First-principles data

| crystal | space group | method | remark | enthalpy of mixing ΔH_mix from the Cm end members Cd₂HgSeTe₂ and Mg₂HgSeTe₂ [meV per atom] |
|---|---|---|---|---|
| Cd₃Hg₂MgSe₂Te₄ | P1 | LDA | doubtful: it includes the strain energy of another functional's geometry | -3.062 |